According to GGA-PBEsol, barium manganite [P63mc] has a unit cell volume (Z = 2) of 134.0 Å³.

According to r²SCAN+rVV10, RhNa3F6 [Fm-3m] has a unit cell volume (Z = 4) of 540.4 Å³ and a volume per atom of 13.51 Å³.

According to PET-OMAD-S+D3(BJ) (machine-learned potential), LuYCl6 [C2] has a unit cell volume of 440.6 Å³ and a number of formula units Z of 2.

According to PET-MAD-S 1.6 (machine-learned potential), cubic BAs [F-43m] has a unit cell volume of 109.5 Å³ and a number of formula units Z of 4.

At the r²SCAN level, Al3AgFe2 [P4/mmm] shows a unit cell volume (Z = 1) of 78.22 Å³.

At the r²SCAN level, InSc2P [R-3m] shows a unit cell volume (hexagonal axes) of 263.9 Å³ and a number of formula units Z of 3.

At the GGA-PBEsol level, Ba4F4I3Cl [I4mm] shows a unit cell volume (Z = 2) of 655.0 Å³ and a volume per atom of 27.29 Å³.

According to GGA-PBEsol, Ti3HfC2 [Pm] has a unit cell volume of 81.95 Å³ and a number of formula units Z of 1.

According to HSE, LuGaO3 [P63cm] has a unit cell volume of 356.1 Å³ and a number of formula units Z of 6.

At the PET-OMat-S+D3(BJ) (machine-learned potential) level, GaNaTe2 [I4/mcm] shows a unit cell volume (16 atoms) of 435.8 Å³ and a volume per atom of 27.24 Å³.

According to GGA-PBEsol, Co13Mn3 [Cmm2] (remark: doubtful) has a unit cell volume of 324.6 Å³ and a number of atoms in the cell of 32.

At the PET-OMat-S (machine-learned potential) level, VNaCs2I6 [P-3m1] shows a unit cell volume of 466.2 Å³ and a number of formula units Z of 1.

At the r²SCAN level, gruzdevite (Hg3Cu6Sb4S12) shows a unit cell volume (hexagonal axes, 75 atoms) of 1632 Å³.

At the r²SCAN+U level, Ni4FeO5 [I4/m] shows a unit cell volume of 187.2 Å³ and a number of atoms in the cell of 20.

According to r²SCAN, Zn2La2O5 [Pnma] has a unit cell volume (36 atoms) of 500.0 Å³ and a volume per atom of 13.89 Å³.

At the vdW-DF2 level, LaZrNi2Ge2 [P-3m1] shows a unit cell volume of 120.0 Å³ and a number of atoms in the cell of 6.